orthorhombic CoEuC2 (Amm2) | r²SCAN | unit cell volume: 104.2 Å³ | number of atoms in the cell: 8 | volume per atom: 13.03 Å³
face-centered cubic Sn | GFN1-xTB (tight binding) | unit cell volume: 80.65 Å³ | number of atoms in the cell: 4
SiO2 (P6222) | LDA | unit cell volume: 123.6 Å³ | number of formula units Z: 3
ZrMo2Al4 (I4/mmm) | r²SCAN | unit cell volume (Z = 2): 229.5 Å³
NaCuTaNbO6 (R3) | LDA | unit cell volume (hexagonal axes, Z = 3): 328.8 Å³ | volume per atom: 10.96 Å³
HgSnSeTe (P63mc) | r²SCAN+rVV10 | unit cell volume (8 atoms): 264.8 Å³
MgPbSn<sub>2</sub>O<sub>6</sub> (P4/mmm, #123) | MACE-MPA-0 (machine-learned potential) | unit cell volume (10 atoms): 134.1 Å³
SbN<sub>9</sub> (R-3, #148) | HSE06+D3 | unit cell volume (hexagonal axes, Z = 6): 904.9 Å³
TaRh5 (P-62m) | GGA-PBEsol | unit cell volume (6 atoms): 84.33 Å³
AcTa<sub>2</sub>O<sub>6</sub> (P4/mmm, #123) | optB88-vdW | unit cell volume: 130.0 Å³ | number of formula units Z: 1
V<sub>3</sub>Cu (Pm-3n, #223) | GGA-PBEsol | unit cell volume: 100.3 Å³ | number of atoms in the cell: 8 | volume per atom: 12.54 Å³
rutile PbO<sub>2</sub> | PET-OMAD-S (machine-learned potential) | unit cell volume (Z = 2): 85.84 Å³
Cu3Ti2O6 (C2/m) | r²SCAN+U | unit cell volume (Z = 2): 268.0 Å³
Sb<sub>2</sub>Se<sub>3</sub> (P6<sub>1</sub>, #169) | GGA-PBEsol | unit cell volume (Z = 6): 907.3 Å³
Ni<sub>3</sub>Co<sub>2</sub>Pt (Pm, #6) | GGA-PBEsol | unit cell volume: 135.9 Å³ | number of formula units Z: 2 | volume per atom: 11.32 Å³
Cs<sub>2</sub>SnI<sub>6</sub> double perovskite | GGA-PBE | unit cell volume (Z = 4): 1747 Å³
ScInO<sub>3</sub> (R3c, #161) | r²SCAN | unit cell volume (hexagonal axes): 366.9 Å³ | number of formula units Z: 6 | volume per atom: 12.23 Å³
Ti4RhPd (P4/mmm) | HSE06 | unit cell volume: 92.88 Å³ | number of atoms in the cell: 6 | volume per atom: 15.48 Å³
TiNb3O8 (Immm) | MACE-MPA-0 (machine-learned potential) | unit cell volume (Z = 2): 284.8 Å³
CaGe2Te3 (Immm) | GGA-PBEsol | unit cell volume: 333.9 Å³ | number of atoms in the cell: 12
Si<sub>3</sub>C<sub>2</sub> (Imm2, #44) | r²SCAN | unit cell volume (20 atoms): 236.1 Å³
Hf2ZrO6 (P42/mnm) | HSE06 | unit cell volume (Z = 2): 227.5 Å³
CaSrGe<sub>2</sub>O<sub>6</sub> (P4/mmm, #123) | rigid-ion Morse (force field) | unit cell volume (10 atoms): 108.7 Å³
WCu<sub>2</sub> (P6/mmm, #191) | r²SCAN | unit cell volume: 38.56 Å³ | number of formula units Z: 1